Within PBEsol, Bi substituting for Sb in Y4SiSb2 [I-42d] (1 in 8) is found to have a density of states within about 0.4 eV of the Fermi level of 0.778 states/eV per atom.

Within r2SCAN, Co$_4$Ga$_3$Sn [P4/mmm] (+0.75% uniaxial strain along [100]) is found to have a volume of 12.4 Å³/atom.

Within r2SCAN+U shifted to the HSE06 gap, LuCo(CO$_3$)$_2$ [R-3] is found to have a refractive index at 589 nm (across c) of 2.02 and a refractive index at 589 nm (along c) of 1.78.

Within r2SCAN, SrYB12 [Fm-3m] is found to have a reflectance (450 nm) of 27 %, a reflectance (550 nm) of 20 %, a reflectance (633 nm) of 13 % and a reflectance (650 nm) of 11 %.

TaIrSi [F-43m] was studied in PBEsol, where its bulk modulus equals 230 GPa.

Within DSH, BeP$_2$ [P2$_1$/c] is found to have a calculated smallest direct gap of 1.847 eV.

Pt$_3$Zn [I4/mmm] was studied in r2SCAN, where its mean Bader charge (Pt) equals -0.26 e and its mean Bader charge (Zn) equals 0.79 e.

A (112) slab of orthorhombic NdFeO$_3$ was studied in r2SCAN+U, where its surface energy equals 1.28 J/m2.

Sr$_3$Zn$_2$Al$_9$ [Immm] was studied in r2SCAN, where its mean Bader charge (Sr) equals 1.25 e, its mean Bader charge (Zn) equals -0.75 e and its mean Bader charge (Al) equals -0.25 e.

Mn3Ga2Al [Cmmm] was studied in r2SCAN, where its log moment slope with log volume equals 0.84 and its hydrostatic bulk modulus equals 98.4 GPa.

CaAgBi$_2$ [P4/nmm] was studied in r2SCAN+rVV10, where its states at the Fermi level per eV per atom of its element (Ca 3d) equals 0.29, its states at the Fermi level per eV per atom of its element (Ag 4d) equals 0.078, its states at the Fermi level per eV per atom of its element (Bi 6s) equals 0.021 and its states at the Fermi level per eV per atom of its element (Bi 6p) equals 0.62.

Within r2SCAN shifted to the HSE06 gap, CuSO$_4$·H$_2$O [P-1] is found to have a refractive index at long wavelengths of 1.67, an electronic permittivity of 2.78, a refractive index at 589 nm of 1.69, a birefringence at long wavelengths of 0.080, a birefringence at 589 nm of 0.091 and a Abbe number of 38.

Within r2SCAN+rVV10, hexagonal K$_3$Sb(10-11)/delafossite CuCrO$_2$(1-102) is found to have a work of separation of 0.73 J/m², a shortest distance across of 2.58 Å and an interface dipole of -2.18 eV.

Diffusion of interstitial Ga in SiC (4H, 3+ charge state) was studied in HSE06 (remark: this method missed its lab check), where its migration barrier (within the (0 0 1) plane) equals 1.65 eV.

Within r2SCAN with HSE06 band edges, As vacancy in Ta4Co5As5 [I-4] (site 2c at 0 0.5 0.25, in the growth that favours it most) (remark: further charges may be stable) is found to have a formation energy with Fermi level at valence band top (charge +1) of 3.21 eV, a formation energy with Fermi level at valence band top (charge 0) of 4.40 eV, a formation energy with Fermi level at valence band top (charge -1) of 5.76 eV and a formation energy with Fermi level at valence band top (charge -2) of 7.35 eV.

BiSbSeTe$_2$ [P2/m] was studied in LDA, where its volume equals 30.4 Å³/atom.